| formula | symmetry | case | method | remark | defect formation enthalpy with the Fermi energy at midgap [eV] |
|---|---|---|---|---|---|
| TaVO5 | P21/c | O vacancy, site 4e at 0.01 0.52 0.26, in the growth that favours it most | r2SCAN with HSE06 band edges | further charges may be stable | -0.33 |